Task: estimate the r2SCAN meta-GGA result for KBaCa₂Sb₂F [I4mm].
Answer: energy of formation -1.80 eV/atom